1. Ga2AgMg4 [Cmmm, No. 65]: r2SCAN hyperbolic bandwidth 0.00 eV, avg. Im ε_inter for λ from 800 to 2500 nm 39
2. Bi2Ga4In5 [C2/m, No. 12]: r2SCAN hyperbolic bandwidth 0.00 eV, avg. Im ε_inter for λ from 800 to 2500 nm 76
3. Cu2SrLi2As2 [R-3m, No. 166]: r2SCAN hyperbolic bandwidth 0.00 eV, avg. Im ε_inter for λ from 800 to 2500 nm 0.66
4. ZnIr3Mg2Y3 [Amm2, No. 38]: r2SCAN hyperbolic bandwidth 0.00 eV, avg. Im ε_inter for λ from 800 to 2500 nm 37
5. InAuLa4 [P21/m, No. 11]: r2SCAN hyperbolic bandwidth 0.00 eV, avg. Im ε_inter for λ from 800 to 2500 nm 45
6. ZnAg2La3 [P4/mmm, No. 123]: r2SCAN hyperbolic bandwidth 0.00 eV, avg. Im ε_inter for λ from 800 to 2500 nm 35
7. Mg9CaSr2 [R-3m, No. 166]: r2SCAN hyperbolic bandwidth 0.00 eV, avg. Im ε_inter for λ from 800 to 2500 nm 38
8. Al2Cu9Zr3 [Immm, No. 71]: r2SCAN hyperbolic bandwidth 0.00 eV, avg. Im ε_inter for λ from 800 to 2500 nm 46
9. CaMg2Pd4Sn [R-3m]: r2SCAN hyperbolic bandwidth 0.00 eV, avg. Im ε_inter for λ from 800 to 2500 nm 27
10. Sn2Ni3Y [P-62m, No. 189]: r2SCAN hyperbolic bandwidth 0.00 eV, avg. Im ε_inter for λ from 800 to 2500 nm 42
11. Al4Pt3NiLa2 [P-4m2, No. 115]: r2SCAN hyperbolic bandwidth 0.00 eV, avg. Im ε_inter for λ from 800 to 2500 nm 36
12. AgPd4Sr2Ge3 [P-4m2, No. 115]: r2SCAN hyperbolic bandwidth 0.00 eV, avg. Im ε_inter for λ from 800 to 2500 nm 33
13. ZnRhHfSc [P4mm, No. 99]: r2SCAN hyperbolic bandwidth 0.00 eV, avg. Im ε_inter for λ from 800 to 2500 nm 22
14. MgRh14Ir [P4/mmm]: r2SCAN hyperbolic bandwidth 0.00 eV, avg. Im ε_inter for λ from 800 to 2500 nm 90
15. Zr2Pt [I4/mcm]: r2SCAN hyperbolic bandwidth 0.00 eV, avg. Im ε_inter for λ from 800 to 2500 nm 57
16. Zn4RhSr [Pmma, No. 51]: r2SCAN hyperbolic bandwidth 0.00 eV, avg. Im ε_inter for λ from 800 to 2500 nm 49